Computed values

Within r²SCAN, corundum-type V₂O₃ is found to have a unit cell volume (hexagonal axes) of 301.7 Å³ and a number of atoms in the cell of 30.
B₁₈H₁₆S₂ (P2₁/c) was studied in r²SCAN+rVV10, where its unit cell volume equals 733.7 Å³ and its number of atoms in the cell equals 72.
Mg₂Ir₂LiZn₃ (C222) was studied in TM, where its unit cell volume equals 225.2 Å³ and its number of atoms in the cell equals 16.
Within GGA-PBEsol, Co₄Au₅ (I4/mmm) is found to have a unit cell volume (Z = 2) of 258.7 Å³.